DFT results

r²SCAN+SOC predicts that LaCuAu2 (space group Cmcm) (remark: doubtful: it includes the strain energy of another functional's geometry) has a heat of formation of -0.56 eV atom⁻¹.

r2SCAN predicts that TiNiSb (space group F-43m) has a heat of formation of -0.55 eV atom⁻¹.

HSE06 gives GeSi3 (space group P-4m2) a heat of formation of 0.01 eV atom⁻¹.

r2SCAN gives MgBe2H6 (space group P-31m) a heat of formation of -0.07 eV atom⁻¹.

r²SCAN+D3(BJ) predicts that MgZn3Te4 (space group P-4m2) (remark: doubtful: it includes the strain energy of another functional's geometry) has a heat of formation of -0.64 eV atom⁻¹.

r2SCAN predicts that RbCu2VS4 (space group Ama2) has a heat of formation of -0.99 eV atom⁻¹.

r2SCAN predicts that CePr3Pm2N6 (space group C2/m) has a heat of formation of -1.61 eV atom⁻¹.

r2SCAN gives Y5NiGa2 (space group Pbam) a heat of formation of -0.46 eV atom⁻¹.

r2SCAN gives Ba2MgF6 (space group I4/mmm) a heat of formation of -4.10 eV atom⁻¹.

r2SCAN gives SrFe2Si2 (space group I4/mmm) a heat of formation of -0.26 eV atom⁻¹.

r2SCAN predicts that NiIrZnSn (space group F-43m) has a heat of formation of -0.14 eV atom⁻¹.

r2SCAN predicts that Mg16PdTi15O48 (space group R3) has a heat of formation of -3.11 eV atom⁻¹.

r2SCAN gives CaSc2Co9 (space group R-3m) a heat of formation of -0.10 eV atom⁻¹.

r²SCAN+rVV10 predicts that NaTlNpBr6 (space group P-31c) has a heat of formation of -1.52 eV atom⁻¹.

GAM predicts that Fe4Co3Ni (space group Pmmm) has a heat of formation of -0.09 eV atom⁻¹.

r2SCAN predicts that Fe5Rh2Pd2 (space group C2/m) has a heat of formation of -0.05 eV atom⁻¹.